PET-OMat-S (machine-learned potential) run on MgAl2Te4 (space group I-4, tetragonal) finished: conventional cell volume = 468.7 Å³, number of atoms in the cell = 14
r²SCAN run on Tm2CoIn8 (space group P4/mmm, tetragonal) finished: conventional cell volume = 246.9 Å³, number of atoms in the cell = 11